GaNb2C MAX phase, ε_biax = +2.4% in the (10-10) plane by DFT-HSE06 => mean atomic volume 14.8 A^3/atom
CuAg2Pt3 in P-3m1, No. 164 by MACE-MPA-0 (machine-learned potential) (remark: without LO-TO splitting) => top zone-centre optical mode 214 cm^-1
InHg2AgS4 in I-4, No. 82 by r2SCAN+rVV10 => heat of formation -0.37 eV atom⁻¹
Al2CaBa2P4 in C2/m, No. 12, point defect Mg_Al by r2SCAN+rVV10 with HSE06 band edges => E(0/-) - E_VBM 0.04 eV, E_CBM - E(0/-) 0.97 eV
IrGa3 in P42/mnm by HSE06 + spin-orbit coupling => ni(300 K) 1.7e+19 cm⁻³, ni(600 K) 4.6e+19 cm⁻³, ni(900 K) 9.7e+19 cm⁻³
NiRh2ScB in P4/mmm, No. 123, neutral point defect V_Ni, supercell size: 30 atoms, reference: pure elements by DFT-HSE06 (remark: doubtful: it includes the strain energy of another functional's geometry) => defect formation enthalpy ΔHf 1.28 eV
AgCo6Ni in P4/mmm, No. 123, at 6 GPa by DFT-HSE06 (remark: doubtful: the cell isn't fully relaxed) => electronic density of states near the Fermi level (within about 0.2 eV) 0.280 states/eV per atom, spin polarization ratio near the Fermi energy -36.55 %, largest single-site spin moment (m_max) 2.123 μ_B
BiTi4Sb in I4mm, No. 107 by DFT-r2SCAN => mean Bader charge on titanium atoms 0.85 e, mean Bader charge on bismuth atoms -1.63 e, mean Bader charge on antimony atoms -1.77 e
β-AlGaO3–β-(AlxGa1−x)2O3 (x = 0.125) heterointerface on a (001) β-Al1.25Ga0.75O3 substrate by a dielectric-dependent hybrid + spin-orbit coupling (remark: this method failed a lab check: barrier for holes) => barrier height for holes going from the first layer to the second layer -0.109 eV
Hf3S3Se2Te in P3m1, +2.25% biaxial strain in the (0001) plane by r2SCAN+D3(BJ)-ATM => E_strained − E_unstrained 10.90 meV per atom, average in-plane normal stress (+ tensile, − compressive) 3.020 GPa
Mg2SnSiP4 in I-4, interstitial H by DFT-HSE06 => E(+/-) - E_VBM 1.66 eV, E_CBM - E(+/-) 0.68 eV
ordered LaGa1.5Al2.5 in P-4m2, No. 115 by DFT-r2SCAN => 5d orbital population per La atom (occupied states) 2.2, normalized first moment of the occupied La 5d projected density of states about EF -2.53 eV, 4f orbital population per La atom (occupied states) 0.2, normalized first moment of the occupied La 4f projected density of states about EF -1.38 eV, 4s orbital population per Ga atom (occupied states) 1.0, normalized first moment of the occupied Ga 4s projected density of states about EF -7.07 eV
HoLiRb2F6 in Fm-3m, No. 225 by SevenNet-l3i5 (machine-learned potential) => wavenumber of the lowest-lying optical phonon at the Brillouin zone centre (negative if imaginary) 61.34 cm^-1
Al2CuY in Cmcm, No. 63 by DFT-r2SCAN => modulus of rigidity 44.8 GPa, Young's modulus 115 GPa, Poisson's ratio 0.29, ρ 4.53 g/cm3, B 89.1 GPa, AU 1.6
TeSeO in P-1 by r2SCAN+rVV10 => mean atomic volume 23.1 A^3/atom
SnAg2TeS2 in Cmc21, No. 36 by HSE06 + spin-orbit coupling => σ/τ at zero doping and T = 600 K 0.00013 ×10¹⁸ per Ω m s, σ/τ at zero doping and T = 900 K 0.0076 ×10¹⁸ per Ω m s
(11-1)-oriented ScFeLi2Si4O12 surface in C2, No. 5 by r2SCAN+U => specific surface energy 1.20 J/m²
HfS2BrCl in P1, No. 1 by PET-MAD-S 1.6+D3(BJ) (machine-learned potential) => arithmetic mean of the Voigt and Reuss shear moduli 14.11 GPa, modulus of elasticity (Hill average) 35.01 GPa, Γ-point frequency of the computational cell's topmost phonon branch 537.5 cm^-1, ΔE_mix vs. P-1 HfS2Br2 and P-1 HfS2Cl2 3.985 meV per atom, isotropic Poisson ratio (VRH) 0.240
Ga2BaSe4 in Cccm, No. 66 by r2SCAN+rVV10 => elastic modulus c44 15.8 GPa, elastic modulus c55 14.3 GPa, elastic modulus c66 21.9 GPa
SnB2S4 in P21/c by DFT-HSE06 => computed band-gap energy 2.44 eV
Sr4Ca3Zn2 in C2/m by DFT-r2SCAN => fractional change in magnetic moment per fractional change in volume -0.28, B 17.0 GPa
BiO2(100)/SrCN2(01-12) by r2SCAN+rVV10 with HSE06 band edges => barrier height for holes going from the film to the substrate -1.71 eV, barrier height for electrons going from the substrate to the film -3.81 eV
Mg3WN4 in Pmn21 by DFT-r2SCAN => magnetization M 0.00 μB/atom
GaAuTi in F-43m, No. 216 by DFT-r2SCAN => computed minimum direct band gap with spin-orbit coupling 0.98 eV